Calculated properties

| Compound | Space group | Theory | Result |
|---|---|---|---|
| Tl2Pu3TeO12 | P-1 | r2SCAN+U | avg. Bader charge (Tl) 0.80 e; avg. Bader charge (Pu) 2.66 e; avg. Bader charge (Te) 3.44 e; avg. Bader charge (O) -1.09 e |
| Ca8Rh2Zn | Cm | DFT-r2SCAN | avg. Bader charge (Ca) 1.11 e; avg. Bader charge (Rh) -3.31 e; avg. Bader charge (Zn) -2.28 e |
| MgCr3O9 | Cc | r2SCAN+U | avg. Bader charge (Mg) 1.78 e; avg. Bader charge (Cr) 2.17 e; avg. Bader charge (O) -0.92 e |
| Y3AgO6 | P-1 | DFT-r2SCAN | avg. Bader charge (Ag) 1.14 e; avg. Bader charge (Y) 2.23 e; avg. Bader charge (O) -1.31 e |
| NiRu2Ir2 | C2/c | DFT-r2SCAN | avg. Bader charge (Ni) 0.21 e; avg. Bader charge (Ru) 0.19 e; avg. Bader charge (Ir) -0.30 e |
| Ca2Pt4CuSi3 | P-4m2 | DFT-r2SCAN | avg. Bader charge (Ca) 1.45 e; avg. Bader charge (Pt) -1.48 e; avg. Bader charge (Cu) 0.17 e; avg. Bader charge (Si) 0.95 e |
| FrAgThS3 | Cmcm | r2SCAN+rVV10 | avg. Bader charge (Fr) 0.83 e; avg. Bader charge (Ag) 0.27 e; avg. Bader charge (Th) 2.34 e; avg. Bader charge (S) -1.15 e |
| MgMnIr2 | P4/mmm | DFT-r2SCAN | avg. Bader charge (Mg) 1.61 e; avg. Bader charge (Mn) 0.97 e; avg. Bader charge (Ir) -1.29 e |
| Ag5Zn4In | P4/mmm | DFT-r2SCAN | avg. Bader charge (Ag) -0.30 e; avg. Bader charge (Zn) 0.31 e; avg. Bader charge (In) 0.25 e |
| EuPdAl4Si2 | P4/mmm | DFT-r2SCAN | avg. Bader charge (Eu) 1.27 e; avg. Bader charge (Pd) -3.95 e; avg. Bader charge (Al) 1.68 e; avg. Bader charge (Si) -2.03 e |
| LiTl4Ni4O12 | P1 | r2SCAN+U | avg. Bader charge (Li) 0.86 e; avg. Bader charge (Tl) 1.61 e; avg. Bader charge (Ni) 1.42 e; avg. Bader charge (O) -1.08 e |
| Ru3Ir | Pmm2 | DFT-r2SCAN | avg. Bader charge (Ru) 0.11 e; avg. Bader charge (Ir) -0.34 e |